Simulation summary

Q: What does r2SCAN+U+rVV10 give for K2VBr4F2 in I4/mmm?
A: The energy above the convex hull is 20 meV atom⁻¹ and the density ρ is 3.48 g/cm³.

Q: What does r2SCAN meta-GGA give for CdGa4As4Se in R3m (600 K)?
A: The median mean free path of heat carriers is 24 nm, the median speed of heat-carrying phonons is 2.1 km s⁻¹ and the median heat-carrier lifetime is 11 ps.

Q: What does r2SCAN meta-GGA give for Sr2Pt4In3Ge in P-4m2?
A: The optical absorption per unit volume of a small spherical particle in water between 400 and 700 nm is 28 μm²/μm³ and the optical absorption per unit volume of a small spherical particle in water between 700 and 1350 nm is 4.8 μm²/μm³.

Q: What does r2SCAN meta-GGA give for Ta5Nb4In2 in C2/m?
A: The formation energy is 0.0 eV per atom.

Task: estimate the r2SCAN+rVV10 result for Ba2AlSe4 in P21/m.
Answer: principal EFG component V_zz at the Al site 2.08 ×10²¹ V/m², electric field gradient asymmetry η at the aluminum nucleus 0.42, Al quadrupolar coupling constant C_Q (absolute value) 7.38 MHz and highest NQR transition frequency for Al 2.15 MHz

Q: What does PBEsol+DMFT give for Nb2SO3 in Pm?
A: The largest persistent d-electron local moment in the paramagnet is 0.141 μB, the max. instantaneous d moment is 1.551 μB and the quasiparticle mass enhancement factor m*/m_b is 1.103.

Task: estimate the r2SCAN+rVV10 result for Fr2Ni3S4 in Fmmm.
Answer: principal EFG component V_zz at the Fr site -12.5 ×10²¹ V/m², electric field gradient asymmetry η at the francium nucleus 0.59, principal EFG component V_zz at the S site -1.93 ×10²¹ V/m², electric field gradient asymmetry η at the sulfur nucleus 0.19, S quadrupolar coupling constant C_Q (absolute value) 3.24 MHz and highest NQR transition frequency for S 1.63 MHz

Task: estimate the r2SCAN+rVV10 result for NiMn2Te3 in P21/m.
Answer: Bader volume averaged over Ni sites 12.8 Å3, Bader volume averaged over Mn sites 13.7 Å3 and Bader volume averaged over Te sites 35.7 Å3

Q: What does r2SCAN meta-GGA give for Li2SnF6 in P-31m?
A: The 5s orbital population per Sn atom (occupied states) is 0.5, the centre of gravity of the occupied Sn 5s states with respect to the top of the valence band is -5.18 eV, the 5p orbital population per Sn atom (occupied states) is 0.7, the centre of gravity of the occupied Sn 5p states with respect to the top of the valence band is -2.88 eV, the 2p orbital population per F atom (occupied states) is 5.7 and the centre of gravity of the occupied F 2p states with respect to the top of the valence band is -1.26 eV.

Task: estimate the r2SCAN+U result for MgGaVO4 in P41.
Answer: VB1–VB2 splitting in the spin channel of the VBM 0.00 eV

Task: estimate the HSE06 hybrid DFT result for K3Nd2ErO6 in C2/m (remark: 4f levels left out).
Answer: calculated direct band gap 5.33 eV

Task: estimate the r2SCAN meta-GGA result for La4YC10 in Fmmm.
Answer: Bader volume averaged over La sites 20.3 Å3, Bader volume averaged over Y sites 15.1 Å3 and Bader volume averaged over C sites 15.2 Å3

Q: What does r2SCAN meta-GGA give for Na7O2At3 in I4/mmm?
A: The energy above the convex hull is 4 meV atom⁻¹, the density ρ is 4.73 g/cm³ and the ΔE_f with SOC is -1.275 eV per atom.

Q: What does DFT (PBEsol) give for In2Tl2Al3P7 in R3m (remark: doubtful: the gap is so narrow that the bands may be inverted)?
A: The electron band mass is 0.04 mₑ.

Q: What does r2SCAN meta-GGA give for TiCrC in P-62m?
A: The net spin moment is 0.4 μB/atom.

Task: estimate the r2SCAN+rVV10 result for amorphous 77.7HfO2-9.3SiO2-9.3ZrO2-3.6Ta2O5 (mol%) (remark: a learned potential made the glass).
Answer: electronic dielectric constant 4.29 and static permittivity ε_s 19.1